With PBE+U, we obtain for NiGd4As (space group P4/mcc, No. 124) a unit cell volume of 310.9 Å³ and a number of atoms in the cell of 12.